Computed values

NiO [F-43m] was studied in DFT (PBE) (remark: doubtful), where its conventional cell volume (Z = 4) equals 90.36 Å³. Fe6CoPt [P4/mmm] was studied in PET-OMat-S (machine-learned potential), where its unit-cell volume equals 98.70 Å³, its number of formula units Z equals 1 and its volume per atom equals 12.34 Å³. YNaSSe [Cmmm] was studied in r²SCAN-L, where its cell volume V equals 379.2 Å³ and its number of formula units Z equals 4. Pb3GeSi8 [Cm] was studied in MACE-MPA-0 (machine-learned potential), where its cell volume (Z = 2) equals 601.1 Å³. InGaTe2 [P3m1] was studied in DFT (LDA), where its cell volume V equals 248.8 Å³ and its number of formula units Z equals 2. Within HSEsol, L12 YPd3 is found to have a volume of the conventional unit cell of 66.44 Å³ and a number of atoms in the cell of 4. MnP-type PtGe [Pnma] was studied in DFT (LDA), where its cell volume (Z = 4) equals 126.5 Å³. Within DFT (r2SCAN), CuSF [P-1] is found to have a volume of the unit cell of 84.72 Å³ and a number of atoms in the cell of 6. Within DFT (r2SCAN), HfZrO4 [P-4m2] is found to have a unit cell volume of 66.90 Å³ and a number of atoms in the cell of 6. Within r²SCAN+D3(BJ), CuNCO [P2_1/m] is found to have a volume of the unit cell of 102.3 Å³ and a number of formula units Z of 2. Hf3Rh [Cmcm] was studied in mBEEF, where its unit cell volume (16 atoms) equals 306.6 Å³. Zr2TiMo3N6 [P312] was studied in DFT (LDA), where its unit cell volume (12 atoms) equals 123.9 Å³. Within HSEsol, tetragonal TlSe is found to have a unit cell volume of 443.0 Å³ and a number of atoms in the cell of 16. Within SevenNet-0+D3(BJ) (machine-learned potential), Ta2SbO7F [Cmmm] is found to have a unit-cell volume of 270.3 Å³ and a number of atoms in the cell of 22. La2ZnAgGe2 [P-6m2] was studied in DFT (r2SCAN), where its cell volume equals 143.2 Å³, its number of atoms in the cell equals 6 and its volume per atom equals 23.86 Å³. Within r²SCAN+rVV10, Cs3Rb3Au2(N3)4 [C2/m] is found to have a unit cell volume of 880.4 Å³ and a number of formula units Z of 2. Within MACE-MPA-0 (machine-learned potential), TaWN2 [Pmm2] is found to have a volume of the conventional unit cell of 41.27 Å³ and a number of formula units Z of 1. δ′-NbN was studied in MS2, where its cell volume V (4 atoms) equals 43.30 Å³. Ni2AgGa2 [P4/mbm] was studied in DFT (r2SCAN), where its cell volume V (Z = 2) equals 133.0 Å³. Within DFT (PBEsol), TiNbC [P3m1] is found to have a unit cell volume of 39.64 Å³ and a number of atoms in the cell of 3. Within r²SCAN+rVV10, ZnSe2O4 [P2_1/c] is found to have a cell volume of 187.0 Å³ and a number of formula units Z of 2. Within r²SCAN+U+rVV10, FeICl5 [C2/c] is found to have a unit cell volume (28 atoms) of 841.4 Å³. Within revTPSS, layered hexagonal ScN is found to have a cell volume of 54.34 Å³ and a number of atoms in the cell of 4. Within MACE-MPA-0 (machine-learned potential), Mg6O5Se [C2/m] is found to have a conventional cell volume of 274.6 Å³ and a number of formula units Z of 2. cubic ZnTe was studied in r²SCAN+D4, where its unit cell volume (Z = 4) equals 225.8 Å³. HfS2 [I4_1/amd] was studied in PET-MAD-S 1.6 (machine-learned potential), where its volume of the unit cell equals 281.7 Å³ and its number of atoms in the cell equals 12. rhombohedral CsGeBr3 [R3m] was studied in rVV10, where its cell volume V (hexagonal axes, Z = 3) equals 528.9 Å³. TiCr2In [Fm-3m] was studied in DFT (r2SCAN), where its unit cell volume equals 267.7 Å³, its number of formula units Z equals 4 and its volume per atom equals 16.73 Å³. Within SevenNet-l3i5 (machine-learned potential), Mn3Ir [P6_3/mmc] is found to have a unit cell volume (Z = 2) of 94.15 Å³. Sn4TiS4Se6 [P3m1] was studied in rev-vdW-DF2, where its volume of the unit cell equals 362.9 Å³, its number of atoms in the cell equals 15 and its volume per atom equals 24.19 Å³. Tl2HgTe2 [P2_1/c] was studied in r²SCAN+rVV10, where its volume of the conventional unit cell equals 354.1 Å³ and its number of atoms in the cell equals 10. Within DFT (r2SCAN), MnAl2 [I4_1/amd] is found to have a unit-cell volume of 339.1 Å³, a number of formula units Z of 8 and a volume per atom of 14.13 Å³.